First-principles data

Crystal  Symmetry  Functional  Cell volume [Å³]  Number of formula units Z
GeOS  P4/nmm, no. 129  r2SCAN+rVV10  83.01  2